Simulation summary

crystal & space group & theory & unit cell volume (Z = 2) [Å³] & volume per atom [Å³] \\
\hline
Sr3Cu2Sc2O5S2 & No. 139 & SCAN & 425.0 & 15.18 \\